Computed values

tetragonal Pt5InP [P4/mmm, no. 123]
functional: r2SCAN
states at the Fermi level per eV per atom of its element (Pt 5d): 0.16
states at the Fermi level per eV per atom of its element (In 5s): 0.049
states at the Fermi level per eV per atom of its element (In 5p): 0.12
states at the Fermi level per eV per atom of its element (P 3p): 0.085

Ni2PdTe4 [Fd-3m]
functional: r2SCAN
states at the Fermi level per eV per atom of its element (Ni 3d): 0.58
states at the Fermi level per eV per atom of its element (Pd 4d): 0.28
states at the Fermi level per eV per atom of its element (Te 5s): 0.040
states at the Fermi level per eV per atom of its element (Te 5p): 0.45

tetragonal TiNbAl2 [I-4m2, no. 119]
functional: r2SCAN
states at the Fermi level per eV per atom of its element (Ti 3d): 1.37
states at the Fermi level per eV per atom of its element (Nb 4d): 0.74
states at the Fermi level per eV per atom of its element (Al 3p): 0.21

cubic SrLa3Ni [Pm-3m, no. 221]
functional: r2SCAN
states at the Fermi level per eV per atom of its element (Sr 4d): 0.86
states at the Fermi level per eV per atom of its element (La 5d): 1.65
states at the Fermi level per eV per atom of its element (La 4f): 0.14
states at the Fermi level per eV per atom of its element (Ni 3d): 0.40

orthorhombic Sr2Pd3Sb2As [Immm, no. 71]
functional: r2SCAN
states at the Fermi level per eV per atom of its element (Sr 4d): 0.19
states at the Fermi level per eV per atom of its element (Pd 4d): 0.23
states at the Fermi level per eV per atom of its element (Sb 5s): 0.031
states at the Fermi level per eV per atom of its element (Sb 5p): 0.40
states at the Fermi level per eV per atom of its element (As 4s): 0.015
states at the Fermi level per eV per atom of its element (As 4p): 0.23

cubic YAgAu4 [F-43m, no. 216]
functional: r2SCAN
states at the Fermi level per eV per atom of its element (Y 4d): 1.06
states at the Fermi level per eV per atom of its element (Ag 4d): 0.015
states at the Fermi level per eV per atom of its element (Au 5d): 0.14

Ba2Pd4SnBi3 [P-4m2]
functional: r2SCAN+rVV10
states at the Fermi level per eV per atom of its element (Ba 5d): 0.49
states at the Fermi level per eV per atom of its element (Pd 4d): 0.33
states at the Fermi level per eV per atom of its element (Sn 5s): 0.10
states at the Fermi level per eV per atom of its element (Sn 5p): 0.57
states at the Fermi level per eV per atom of its element (Bi 6s): 0.046
states at the Fermi level per eV per atom of its element (Bi 6p): 0.60

tetragonal Sr2Mg3GaSn4 [P-4m2, no. 115]
functional: r2SCAN
states at the Fermi level per eV per atom of its element (Sr 4d): 0.11
states at the Fermi level per eV per atom of its element (Ga 4s): 0.21
states at the Fermi level per eV per atom of its element (Ga 4p): 0.13
states at the Fermi level per eV per atom of its element (Sn 5s): 0.051
states at the Fermi level per eV per atom of its element (Sn 5p): 0.27

tetragonal Ti2TaZn2 [I4/mmm, no. 139]
functional: r2SCAN
states at the Fermi level per eV per atom of its element (Ti 3d): 0.96
states at the Fermi level per eV per atom of its element (Ta 5d): 0.87
states at the Fermi level per eV per atom of its element (Zn 3d): 0.008

monoclinic Ba3Pd4As4 [C2/m, no. 12]
functional: r2SCAN
states at the Fermi level per eV per atom of its element (Ba 5d): 0.33
states at the Fermi level per eV per atom of its element (Pd 4d): 0.42
states at the Fermi level per eV per atom of its element (As 4s): 0.031
states at the Fermi level per eV per atom of its element (As 4p): 0.54

monoclinic Ca3Pd2P4 [C2/m, no. 12]
functional: r2SCAN
states at the Fermi level per eV per atom of its element (Ca 3d): 0.22
states at the Fermi level per eV per atom of its element (Pd 4d): 0.29
states at the Fermi level per eV per atom of its element (P 3p): 0.40

Y3Ag4Ga2 [C2/m]
functional: r2SCAN
states at the Fermi level per eV per atom of its element (Y 4d): 0.85
states at the Fermi level per eV per atom of its element (Ag 4d): 0.068
states at the Fermi level per eV per atom of its element (Ga 4s): 0.023
states at the Fermi level per eV per atom of its element (Ga 4p): 0.75

hexagonal ZrAuAl [P-6m2, no. 187]
functional: r2SCAN
states at the Fermi level per eV per atom of its element (Zr 4d): 1.04
states at the Fermi level per eV per atom of its element (Au 5d): 0.10
states at the Fermi level per eV per atom of its element (Al 3p): 0.21

tetragonal YAsSe [P4/nmm, no. 129]
functional: r2SCAN
states at the Fermi level per eV per atom of its element (Y 4d): 0.053
states at the Fermi level per eV per atom of its element (As 4s): 0.024
states at the Fermi level per eV per atom of its element (As 4p): 0.18
states at the Fermi level per eV per atom of its element (Se 4p): 0.086

cubic HfFeCoSn [F-43m, no. 216]
functional: r2SCAN
states at the Fermi level per eV per atom of its element (Hf 5d): 0.21
states at the Fermi level per eV per atom of its element (Fe 3d): 0.41
states at the Fermi level per eV per atom of its element (Co 3d): 0.34
states at the Fermi level per eV per atom of its element (Sn 5s): 0.008
states at the Fermi level per eV per atom of its element (Sn 5p): 0.12

tetragonal Ti2FeB2 [P4/mbm, no. 127]
functional: r2SCAN
states at the Fermi level per eV per atom of its element (Ti 3d): 0.50
states at the Fermi level per eV per atom of its element (Fe 3d): 0.58
states at the Fermi level per eV per atom of its element (B 2p): 0.10

monoclinic Ca2Fe2CP2 [C2/m, no. 12]
functional: r2SCAN
states at the Fermi level per eV per atom of its element (Ca 3d): 0.12
states at the Fermi level per eV per atom of its element (Fe 3d): 0.42
states at the Fermi level per eV per atom of its element (C 2p): 0.087
states at the Fermi level per eV per atom of its element (P 3p): 0.15

tetragonal CaNiGa3 [I4mm, no. 107]
functional: r2SCAN
states at the Fermi level per eV per atom of its element (Ca 3d): 0.36
states at the Fermi level per eV per atom of its element (Ni 3d): 0.54
states at the Fermi level per eV per atom of its element (Ga 4s): 0.049
states at the Fermi level per eV per atom of its element (Ga 4p): 0.35

orthorhombic ScAg6Al6 [Immm, no. 71]
functional: r2SCAN
states at the Fermi level per eV per atom of its element (Sc 3d): 0.87
states at the Fermi level per eV per atom of its element (Ag 4d): 0.049
states at the Fermi level per eV per atom of its element (Al 3p): 0.22

monoclinic Ca4RhPt [C2/c, no. 15]
functional: r2SCAN
states at the Fermi level per eV per atom of its element (Ca 3d): 0.32
states at the Fermi level per eV per atom of its element (Rh 4d): 0.23
states at the Fermi level per eV per atom of its element (Pt 5d): 0.076

tetragonal ordered VW0.2Mo0.8 [P4/mmm, no. 123]
functional: r2SCAN
states at the Fermi level per eV per atom of its element (V 3d): 0.60
states at the Fermi level per eV per atom of its element (W 5d): 0.46
states at the Fermi level per eV per atom of its element (Mo 4d): 0.45

cubic Li3Pd [Fm-3m, no. 225]
functional: r2SCAN
states at the Fermi level per eV per atom of its element (Pd 4d): 0.086

hexagonal YIrIn [P-62m, no. 189]
functional: r2SCAN
states at the Fermi level per eV per atom of its element (Y 4d): 0.64
states at the Fermi level per eV per atom of its element (Ir 5d): 0.44
states at the Fermi level per eV per atom of its element (In 5s): 0.042
states at the Fermi level per eV per atom of its element (In 5p): 0.53

orthorhombic Ca3Ag2Au [Cmmm, no. 65]
functional: r2SCAN
states at the Fermi level per eV per atom of its element (Ca 3d): 0.82
states at the Fermi level per eV per atom of its element (Ag 4d): 0.032
states at the Fermi level per eV per atom of its element (Au 5d): 0.047

orthorhombic Y5ScZn6 [Cmmm, no. 65]
functional: r2SCAN
states at the Fermi level per eV per atom of its element (Y 4d): 1.33
states at the Fermi level per eV per atom of its element (Sc 3d): 1.49
states at the Fermi level per eV per atom of its element (Zn 3d): 0.022

Sc2MgPt9 [P4/mmm]
functional: r2SCAN
states at the Fermi level per eV per atom of its element (Sc 3d): 0.27
states at the Fermi level per eV per atom of its element (Pt 5d): 0.82

TiNb2O6 [C2]
functional: r2SCAN+U
states at the Fermi level per eV per atom of its element (Ti 3d): 0.35
states at the Fermi level per eV per atom of its element (Nb 4d): 0.71
states at the Fermi level per eV per atom of its element (O 2p): 0.039

MoFe6Al5 [Cmmm]
functional: r2SCAN
states at the Fermi level per eV per atom of its element (Mo 4d): 0.26
states at the Fermi level per eV per atom of its element (Fe 3d): 0.86
states at the Fermi level per eV per atom of its element (Al 3p): 0.13

Au6Al2Sn [C2/m]
functional: r2SCAN
states at the Fermi level per eV per atom of its element (Au 5d): 0.081
states at the Fermi level per eV per atom of its element (Al 3p): 0.35
states at the Fermi level per eV per atom of its element (Sn 5s): 0.086
states at the Fermi level per eV per atom of its element (Sn 5p): 0.49

La4CeN5 [I4]
functional: r2SCAN
states at the Fermi level per eV per atom of its element (La 5d): 0.38
states at the Fermi level per eV per atom of its element (La 4f): 0.030
states at the Fermi level per eV per atom of its element (Ce 5d): 0.16
states at the Fermi level per eV per atom of its element (Ce 4f): 1.23
states at the Fermi level per eV per atom of its element (N 2p): 0.030

monoclinic La2Ir2Al [C2/c, no. 15]
functional: r2SCAN
states at the Fermi level per eV per atom of its element (La 5d): 0.43
states at the Fermi level per eV per atom of its element (La 4f): 0.057
states at the Fermi level per eV per atom of its element (Ir 5d): 0.25
states at the Fermi level per eV per atom of its element (Al 3p): 0.37

Ta3AlC [Cmcm]
functional: r2SCAN
states at the Fermi level per eV per atom of its element (Ta 5d): 0.48
states at the Fermi level per eV per atom of its element (Al 3p): 0.11
states at the Fermi level per eV per atom of its element (C 2p): 0.064